Computed values

We ran r²SCAN+rVV10 on thallium lutetium tin sulfide (TlLuSn₂S₄) (Cmmm, orthorhombic) and found that its magnetic moment is 0.00 μB per formula unit.
We ran r²SCAN+rVV10 on YSb₃Se₆ (P2₁/m, monoclinic) and found that its magnetic moment per formula unit is 0.00 μB.
When lanthanum nickel indium oxide (La₂NiInO₆) (P2₁/m, monoclinic) is calculated with r²SCAN+U, the net magnetisation is 0.00 μB per formula unit.
We ran SCAN on NdNiO3 (Pm-3m) (remark: not the ground state) and found that its total magnetic moment is 0.00 μB per formula unit.
When Sr3Ru2O7 (I4/mmm) is calculated with PBEsol, the total magnetic moment per formula unit is 3.44 μB.
When indium phosphide (In₃P₂) (P3m1, trigonal) is calculated with r²SCAN+rVV10, the total magnetic moment is 0.00 μB per formula unit.
We ran HSE06 on manganese cobalt germanide (MnCoGe) (P6₃/mmc, hexagonal) and found that its net moment per formula unit is 4.51 μB.
When cesium zirconium bromide (CsZrBr₃) (P6̄m2, hexagonal) is calculated with r²SCAN+rVV10, the magnetic moment is 0.00 μB per formula unit.
We ran r²SCAN+rVV10 on Cs2Pb2O3 (R3m) and found that its net moment is 0.00 μB/formula unit.
We ran r2SCAN on neptunium cobalt germanide (NpCoGe) (Pnma, orthorhombic) and found that its net magnetic moment is 2.6 μB/formula unit.
We ran rSCAN on CoNiIn2 (P3m1) (remark: doubtful: it relaxed to a cell whose proportions differ from the given one's by over 8%; another spin order may be lower) and found that its total magnetic moment is 2.26 μB per formula unit.
When intermetallic MnFe₂Ni₄Ga (Amm2, orthorhombic) is calculated with LDA (remark: another spin order may be lower), the net magnetic moment is 9.39 μB per formula unit.
We ran r²SCAN+rVV10 on lutetium oxide bromide (P4/nmm, tetragonal) and found that its net magnetic moment is 0.00 μB per formula unit.
We ran r2SCAN on Tl2MgSiO4 (Pc) and found that its total spin moment is 0.00 μB/formula unit.
When lanthanum nickel carbide (La₂Ni₅C₃) (P4/mbm, tetragonal) is calculated with r2SCAN, the magnetic moment is 0.00 μB/formula unit.
We ran r2SCAN on ScTi3In3 (P63/m) and found that its total magnetic moment per formula unit is 0.48 μB.
When NiAg (R-3m) is calculated with PBE, the total spin moment is 0.24 μB/formula unit.
When Pb₂Cu₄CdZnSe₈ (P4̄2m, tetragonal) is calculated with r2SCAN, the magnetic moment is 0.00 μB per formula unit.
When Cd₂Zn₂TeSe₃ (C2, monoclinic) is calculated with r2SCAN, the total spin moment is 0.00 μB per formula unit.
When MnZrO₂Br₂ (Pmm2, orthorhombic) is calculated with vdW-DF-cx, the net magnetic moment is 0.00 μB per formula unit.
When Fe4Co3Ni (P4/mmm) is calculated with WC, the net magnetic moment is 17.00 μB/formula unit.
When NiMnSc2O6 (P21/c) is calculated with r²SCAN+U, the total spin moment is 5.0 μB per formula unit.
We ran r2SCAN on intermetallic Zr₂Al₃ (Fdd2, orthorhombic) and found that its net magnetic moment is 0.00 μB per formula unit.
We ran HSE06+D3 on antimony(III) iodide (R3̄, rhombohedral) and found that its total spin moment is 0.00 μB/formula unit.
When ScAlSe3 (R3m) is calculated with r²SCAN+rVV10, the total spin moment is 0.00 μB per formula unit.
When intermetallic V₃Ni₁₂Zn (P4/mmm, tetragonal) is calculated with r2SCAN, the total spin moment is 0.00 μB/formula unit.
We ran HSE12s on intermetallic Co₃Cu₅ (P4/mmm, tetragonal) and found that its magnetic moment is 6.85 μB/formula unit.
When vanadium aluminum antimonide (V₁₂AlSb₃) (Pmmm, orthorhombic) is calculated with r2SCAN, the magnetic moment per formula unit is 0.95 μB.
When Nd₃NS₃ (Pnma, orthorhombic) is calculated with r2SCAN (remark: 4f moments left out), the total spin moment is 0.00 μB/formula unit.
When SrO3 (Aea2) is calculated with r2SCAN, the total magnetic moment is 0.00 μB per formula unit.
When lanthanum palladium arsenide (LaPd₆As₄) (P6̄m2, hexagonal) is calculated with r2SCAN, the net moment is 0.00 μB/formula unit.
We ran r2SCAN on potassium germanyl phosphate (Pna2₁, orthorhombic) and found that its magnetic moment per formula unit is 0.00 μB.